Simulation summary

1. Ca₃In₃Sn₂ (Cmcm, No. 63): DFT-PBEsol cell volume (32 atoms) 884.9 Å³
2. NiCo₅Pd₂ (P3m1, No. 156): MACE-MPA-0 (machine-learned potential) unit cell volume 97.95 Å³, number of atoms in the cell 8
3. ordered In₀.₅Sc₀.₅N (P3m1, No. 156): PET-OMAD-S (machine-learned potential) volume of the conventional unit cell (4 atoms) 59.07 Å³, volume per atom 14.77 Å³
4. Pt₆SbAsTe₂ (P6̄m2, No. 187): r²SCAN+D4 cell volume 194.0 Å³, number of atoms in the cell 10, volume per atom 19.40 Å³
5. Rb₄At₃Br (Cmmm, No. 65): r²SCAN+rVV10 unit-cell volume 785.0 Å³, number of atoms in the cell 16
6. Ni₂(AsO₄)Cl (I4₁/amd, No. 141): DFT-r2SCAN cell volume 425.6 Å³, number of atoms in the cell 32, volume per atom 13.30 Å³
7. Ta2Co3Si (P63/mmc): DFT-r2SCAN unit-cell volume 149.9 Å³, number of atoms in the cell 12
8. MnNbVO₆ (Pca2₁, No. 29): r²SCAN+U volume of the unit cell 397.4 Å³, number of formula units Z 4, volume per atom 11.04 Å³
9. AlCo₂Ni (P4/mmm, No. 123): HISS (remark: doubtful: it relaxed to a cell whose proportions differ from the given one's by over 8%) unit-cell volume 46.29 Å³, number of atoms in the cell 4
10. MgZn₃Se₃Te (P3m1, No. 156): MACE-MPA-0 (machine-learned potential) conventional cell volume 209.0 Å³, number of formula units Z 1
11. Na₃Ba₃P₂Sb (P6̄2m, No. 189): mBEEF (remark: doubtful: the cell isn't fully relaxed) cell volume 274.1 Å³, number of atoms in the cell 9, volume per atom 30.46 Å³
12. Pb₃₁CoSe₃₂ (P4/mmm, No. 123): r²SCAN+rVV10 volume of the conventional unit cell 3660 Å³, number of formula units Z 2
13. SrThSnTe4 (I212121): r²SCAN+rVV10 unit-cell volume (Z = 4) 915.3 Å³
14. tungsten diboride (C2/m, No. 12): DFT-r2SCAN cell volume V (12 atoms) 109.8 Å³
15. Sc₂Os₃Co (R3̄m, No. 166): DFT-PBEsol unit cell volume (hexagonal axes, 18 atoms) 278.3 Å³
16. PaSc (P4/mmm, No. 123): r²SCAN+rVV10 conventional cell volume 48.32 Å³, number of atoms in the cell 2
17. Ac₂ZnSn (Fm3̄m, No. 225): MACE-MPA-0 (machine-learned potential) volume of the conventional unit cell 521.1 Å³, number of atoms in the cell 16, volume per atom 32.57 Å³
18. lithium aluminate (Pna2₁, No. 33): DFT-r2SCAN volume of the unit cell 161.0 Å³, number of formula units Z 4
19. RbPb₂Br₅ (I4/mcm, No. 140): HSE06+D3 conventional cell volume 988.2 Å³, number of atoms in the cell 32
20. EuAgSb (P6₃/mmc, No. 194): DFT-r2SCAN volume of the conventional unit cell (6 atoms) 162.5 Å³, volume per atom 27.08 Å³
21. Zn₄InHg₃Al₄ (I4mm, No. 107): PET-OMAD-S (machine-learned potential) volume of the unit cell 442.9 Å³, number of formula units Z 2, volume per atom 18.46 Å³
22. Sr2YTaO6 (P21/c): r²SCAN+D3 conventional cell volume 279.4 Å³, number of atoms in the cell 20, volume per atom 13.97 Å³
23. ordered Zn₀.₅Cd₀.₅Se₀.₂₅Te₀.₇₅ (Amm2, No. 38): DFT-r2SCAN unit cell volume (16 atoms) 483.3 Å³
24. TiTa₂Al₉ (Fmmm, No. 69): EAM (force field) unit cell volume 831.8 Å³, number of atoms in the cell 48
25. Co₂AsO₆ (Pnnm, No. 58): r²SCAN+U cell volume (Z = 2) 165.2 Å³, volume per atom 9.180 Å³
26. MgTaCu₄ (F4̄3m, No. 216): DFT-PBEsol unit-cell volume (Z = 4) 321.4 Å³
27. CsRb₂TlAt₄ (Pmm2, No. 25): r²SCAN+rVV10 unit cell volume 380.4 Å³, number of atoms in the cell 8, volume per atom 47.55 Å³
28. CsCu2Br3 (Cmcm): r²SCAN+rVV10 volume of the conventional unit cell (24 atoms) 669.6 Å³
29. Pt₂Cu₃Ag₃ (Fmmm, No. 69): DFT-HSE06 unit cell volume (32 atoms) 476.6 Å³
30. Ba₂InO₃F (P4/nmm, No. 129): DFT-PBEsol conventional cell volume 238.6 Å³, number of atoms in the cell 14
31. MgZnS2 (I-42d): PET-OMAD-S (machine-learned potential) unit-cell volume (16 atoms) 333.6 Å³, volume per atom 20.85 Å³
32. MnCo₁₀Ni (Pmm2, No. 25): PET-OMat-S (machine-learned potential) unit cell volume 129.4 Å³, number of formula units Z 1, volume per atom 10.79 Å³